{"compound": "Ge7S2SeTe4", "space_group": "R3m, no. 160", "system": "+0.8% (0001) biaxial strain", "method": "SevenNet-l3i5 (machine-learned potential)", "E(ε) − E(0) [meV/atom]": 0.733, "average in-plane stress (tensile positive) [GPa]": 0.575}
{"compound": "Mg4Zn4S7Se", "space_group": "P3m1", "system": "-3% biaxial strain in the (10-10) plane", "method": "HSE06 hybrid DFT", "calculated lowest direct bandgap [eV]": 3.100, "E(ε) − E(0) [meV/atom]": 13.45, "average in-plane stress (tensile positive) [GPa]": -3.341}
{"compound": "MgGeAs2(001)/SrTiN2(001) interface", "method": "r²SCAN+rVV10", "interfacial work of separation [J/m2]": 1.13, "smallest cross-interface atomic separation [Å]": 1.91, "dipole potential step across the interface [eV]": 2.42}
{"compound": "FePt2Ni", "space_group": "P4/mmm, no. 123", "system": "[001] axis strained uniaxially by -0.75%", "method": "DFT-LDA", "magnetic moment [μB per atom]": 1.14}
{"compound": "Pu2ClF6", "space_group": "Immm, no. 71", "method": "r²SCAN+U", "F 2p orbital occupancy per atom": 5.5, "occupied F 2p band centre relative to EF [eV]": -5.06}
{"compound": "zircon-type yttrium orthovanadate", "system": "Br-for-O substitution, 1-in-24 replacement", "method": "DFT (PBEsol)", "remark": "doubtful", "largest local spin magnetic moment μ_spin [μ_B]": 0.580}
{"compound": "TiMoSb4", "space_group": "Cm, no. 8", "method": "r2SCAN meta-GGA", "DOS(EF) (with SOC) [per eV per atom]": 0.13}
{"compound": "LiScTe2", "space_group": "P-3m1, no. 164", "method": "DFT-LDA", "formation energy [eV per atom]": -1.23}